{"compound": "Y₂Pd₅Cu₅", "space_group": "Pmmm", "method": "r²SCAN", "volume of the conventional unit cell [Å³]": 192.6, "number of formula units Z": 1}
{"compound": "C15 TaBe₂", "method": "GGA-PBEsol", "volume of the conventional unit cell (Z = 8) [Å³]": 271.6}
{"compound": "BiAsS₃", "space_group": "Pmn2₁", "method": "vdW-DF2", "volume of the conventional unit cell (20 atoms) [Å³]": 553.7}
{"compound": "BaCaTi₂O₆", "space_group": "I-42m", "method": "MACE-MPA-0 (machine-learned potential)", "volume of the conventional unit cell (20 atoms) [Å³]": 247.8}
{"compound": "Cd₇SnTe₈", "space_group": "F-43m", "method": "r2SCAN+rVV10", "volume of the conventional unit cell [Å³]": 2302, "number of atoms in the cell": 64, "volume per atom [Å³]": 35.97}
{"compound": "β-K2SO4-type barium orthosilicate", "method": "BLYP", "volume of the conventional unit cell [Å³]": 479.6, "number of atoms in the cell": 28, "volume per atom [Å³]": 17.13}
{"compound": "CFN", "space_group": "Imm2", "method": "r2SCAN+D3(BJ)", "remark": "doubtful", "volume of the conventional unit cell (Z = 2) [Å³]": 95.69}
{"compound": "CaBiPO6", "space_group": "P312", "method": "GGA-PBEsol", "volume of the conventional unit cell (Z = 1) [Å³]": 111.0}
{"compound": "Hg2CdSn2S5", "space_group": "R3m", "method": "GGA-PBEsol", "volume of the conventional unit cell (hexagonal axes, 30 atoms) [Å³]": 644.5}
{"compound": "AlCNi3", "space_group": "Pm-3m", "method": "DFT-LDA", "volume of the conventional unit cell (5 atoms) [Å³]": 50.28, "volume per atom [Å³]": 10.06}
{"compound": "NaS₂F₂", "space_group": "C2/m", "method": "HSE", "volume of the conventional unit cell [Å³]": 172.5, "number of formula units Z": 2}
{"compound": "Li₄Mg₂Mn₂Sc₃AlO₁₂", "space_group": "C2", "method": "r2SCAN+U", "volume of the conventional unit cell [Å³]": 466.1, "number of formula units Z": 2}
{"compound": "TaGaP", "space_group": "P4/nmm", "method": "WC", "volume of the conventional unit cell [Å³]": 94.50, "number of formula units Z": 2}
{"compound": "Ta₄Ru", "space_group": "I4/m", "method": "r²SCAN", "volume of the conventional unit cell [Å³]": 170.1, "number of formula units Z": 2, "volume per atom [Å³]": 17.01}
{"compound": "Cs₁₆Li₁₆Co₇O₂₇(BO₃)(O₂)", "space_group": "P1", "method": "r2SCAN+U", "volume of the conventional unit cell (Z = 1) [Å³]": 1196}
{"compound": "aluminum phosphate", "space_group": "I-43d", "method": "r2SCAN+rVV10", "volume of the conventional unit cell [Å³]": 1064, "number of formula units Z": 12, "volume per atom [Å³]": 14.78}
{"compound": "NaCoH₄", "space_group": "Cmcm", "method": "r²SCAN", "volume of the conventional unit cell [Å³]": 190.1, "number of atoms in the cell": 24, "volume per atom [Å³]": 7.920}
{"compound": "Nb₃MoAl₂C₂", "space_group": "P3m1", "method": "GGA-PBEsol", "volume of the conventional unit cell [Å³]": 112.0, "number of atoms in the cell": 8}
{"compound": "Ba₈Bi₅S", "space_group": "I-4", "method": "r²SCAN", "volume of the conventional unit cell [Å³]": 1172, "number of atoms in the cell": 28, "volume per atom [Å³]": 41.86}
{"compound": "TlInTe", "space_group": "P-3m1", "method": "r2SCAN+rVV10", "volume of the conventional unit cell (Z = 2) [Å³]": 194.2}
{"compound": "Hg₂AsBr", "space_group": "P3m1", "method": "GGA-PBEsol", "remark": "doubtful", "volume of the conventional unit cell [Å³]": 125.5, "number of atoms in the cell": 4}
{"compound": "Y₂ZrIr₃", "space_group": "P4/mmm", "method": "r²SCAN", "volume of the conventional unit cell (Z = 1) [Å³]": 115.9, "volume per atom [Å³]": 19.31}
{"compound": "Ca₂Mg₃Cd", "space_group": "P6₃/mmc", "method": "r²SCAN", "volume of the conventional unit cell [Å³]": 323.0, "number of atoms in the cell": 12}
{"compound": "Ba(O₂)₃", "space_group": "Pbca", "method": "r²SCAN", "volume of the conventional unit cell (Z = 8) [Å³]": 871.9}
{"compound": "NbS2", "space_group": "P-3m1", "method": "optB88-vdW", "volume of the conventional unit cell [Å³]": 58.56, "number of atoms in the cell": 3, "volume per atom [Å³]": 19.52}
{"compound": "TaVAl", "space_group": "Imma", "method": "LAK", "volume of the conventional unit cell (12 atoms) [Å³]": 190.7, "volume per atom [Å³]": 15.89}
{"compound": "FeSi-type osmium monosilicide", "space_group": "P2₁3", "method": "r2SCANh", "volume of the conventional unit cell (Z = 4) [Å³]": 106.6}
{"compound": "PbAl2I2Br6", "space_group": "C2/m", "method": "rev-vdW-DF2", "volume of the conventional unit cell (Z = 2) [Å³]": 798.8}
{"compound": "ScSn₃", "space_group": "Pm-3m", "method": "r²SCAN", "volume of the conventional unit cell [Å³]": 97.24, "number of formula units Z": 1}
{"compound": "aluminum nitride", "space_group": "Fm-3m", "method": "PET-OMAD-S (machine-learned potential)", "volume of the conventional unit cell (Z = 4) [Å³]": 66.28}
{"compound": "Mn₅Al₂C₃", "space_group": "R-3m", "method": "r²SCAN", "volume of the conventional unit cell (hexagonal axes, 30 atoms) [Å³]": 324.0, "volume per atom [Å³]": 10.80}
{"compound": "Mg₂Zr₃S₆", "space_group": "C2/m", "method": "r²SCAN", "volume of the conventional unit cell [Å³]": 421.7, "number of formula units Z": 2}